DFT results

Compound, Space group, Case, Theory, Result, observed
Ra2SrBr6, "Immm, #71", -, "PBEsol, harmonic", "PBEsol first phonon gap edge ratio (upper/lower, 1 if gapless) 1; PBEsol zero-point energy 15.2 meV atom⁻¹; vibrational contribution to the entropy at T = 298 K from DFT-PBEsol 452.7 J/(mol K)", -
CaB2S4, I-4, -, "PBEsol, harmonic", "PBEsol first phonon gap edge ratio (upper/lower, 1 if gapless) 1.03; PBEsol zero-point energy 65.5 meV atom⁻¹; vibrational contribution to the entropy at T = 298 K from DFT-PBEsol 138.6 J/(mol K); isochoric heat capacity at T = 298 K from harmonic lattice dynamics (DFT-PBEsol) 134.4 J/(mol K)", -
HfFe4P2, "P4_2/mnm, #136", -, "PBEsol, harmonic", "PBEsol first phonon gap edge ratio (upper/lower, 1 if gapless) 1.12; PBEsol zero-point energy 49.1 meV atom⁻¹; vibrational contribution to the entropy at T = 298 K from DFT-PBEsol 163.8 J/(mol K)", -
HoAg2Si2, "I4/mmm, #139", -, "PBEsol, harmonic", "PBEsol first phonon gap edge ratio (upper/lower, 1 if gapless) 1.46; PBEsol zero-point energy 33.8 meV atom⁻¹; vibrational contribution to the entropy at T = 298 K from DFT-PBEsol 170.0 J/(mol K); isochoric heat capacity at T = 298 K from harmonic lattice dynamics (DFT-PBEsol) 115.0 J/(mol K)", -
KMgInSb2, "I-4m2, #119", element: K, "PBEsol, harmonic", "PBEsol first phonon gap edge ratio (upper/lower, 1 if gapless) 1.3; PBEsol zero-point energy 20.8 meV atom⁻¹; vibrational contribution to the entropy at T = 298 K from DFT-PBEsol 228.0 J/(mol K); phonon band centre of the K sublattice (DFT-PBEsol) 72 cm-1; PBEsol average force constant of potassium 12 N/m", -
Li3Mo2N4, "R-3m, #166", -, "PBEsol, harmonic", "PBEsol first phonon gap edge ratio (upper/lower, 1 if gapless) 1; PBEsol zero-point energy 84.0 meV atom⁻¹; vibrational contribution to the entropy at T = 298 K from DFT-PBEsol 113.4 J/(mol K)", -
TaH2, "P6_3mc, #186", -, "PBEsol, harmonic", "PBEsol first phonon gap edge ratio (upper/lower, 1 if gapless) 3.53; PBEsol zero-point energy 162.0 meV atom⁻¹; vibrational contribution to the entropy at T = 298 K from DFT-PBEsol 40.8 J/(mol K); isochoric heat capacity at T = 298 K from harmonic lattice dynamics (DFT-PBEsol) 30.6 J/(mol K)", -
Rb3AgC4, "R-3m, #166", -, "PBEsol, harmonic", "PBEsol first phonon gap edge ratio (upper/lower, 1 if gapless) 1.37; PBEsol zero-point energy 56.4 meV atom⁻¹; vibrational contribution to the entropy at T = 298 K from DFT-PBEsol 301.6 J/(mol K); isochoric heat capacity at T = 298 K from harmonic lattice dynamics (DFT-PBEsol) 170.4 J/(mol K)", -
Ca(ClO4)2, "I-4, #82", -, "PBEsol, harmonic", "PBEsol first phonon gap edge ratio (upper/lower, 1 if gapless) 1.84; PBEsol zero-point energy 89.5 meV atom⁻¹; vibrational contribution to the entropy at T = 298 K from DFT-PBEsol 219 J/(mol K)", Ca(ClO4)2 (Pbca): standard entropy 233 J/(mol K)
BaTa2O6, P-31m, -, "PBEsol, harmonic", "PBEsol first phonon gap edge ratio (upper/lower, 1 if gapless) 1.14; PBEsol zero-point energy 63.6 meV atom⁻¹; vibrational contribution to the entropy at T = 298 K from DFT-PBEsol 213.3 J/(mol K)", -
cubic Laves phase MgZn2, -, -, "PBEsol, harmonic", "PBEsol first phonon gap edge ratio (upper/lower, 1 if gapless) 1; PBEsol zero-point energy 28.3 meV atom⁻¹; vibrational contribution to the entropy at T = 298 K from DFT-PBEsol 105.6 J/(mol K)", -
TaH, "I-4m2, #119", -, "PBEsol, harmonic", "PBEsol first phonon gap edge ratio (upper/lower, 1 if gapless) 5.3; PBEsol zero-point energy 134.5 meV atom⁻¹; vibrational contribution to the entropy at T = 298 K from DFT-PBEsol 38.0 J/(mol K); isochoric heat capacity at T = 298 K from harmonic lattice dynamics (DFT-PBEsol) 26.0 J/(mol K)", -
HfSiSe, P4/nmm, -, "PBEsol, harmonic", "PBEsol first phonon gap edge ratio (upper/lower, 1 if gapless) 1; PBEsol zero-point energy 38.1 meV atom⁻¹; vibrational contribution to the entropy at T = 298 K from DFT-PBEsol 86.7 J/(mol K)", -
LiRh4AlGe2, "R-3m, #166", -, "PBEsol, harmonic", "PBEsol first phonon gap edge ratio (upper/lower, 1 if gapless) 1.37; PBEsol zero-point energy 39.8 meV atom⁻¹; vibrational contribution to the entropy at T = 298 K from DFT-PBEsol 227.2 J/(mol K)", -
Ra2SrF6, "Immm, #71", -, "PBEsol, harmonic", "PBEsol first phonon gap edge ratio (upper/lower, 1 if gapless) 1.11; PBEsol zero-point energy 32.7 meV atom⁻¹; vibrational contribution to the entropy at T = 298 K from DFT-PBEsol 297.0 J/(mol K)", -
BaAu2Si2, "I4/mmm, #139", element: Au, "PBEsol, harmonic", "PBEsol first phonon gap edge ratio (upper/lower, 1 if gapless) 1.74; PBEsol zero-point energy 27.2 meV atom⁻¹; vibrational contribution to the entropy at T = 298 K from DFT-PBEsol 196.0 J/(mol K); phonon band centre of the Au sublattice (DFT-PBEsol) 81 cm-1; PBEsol average force constant of gold 101 N/m; PBEsol rms displacement of Au along one axis at 0 K 0.0356 angstrom", -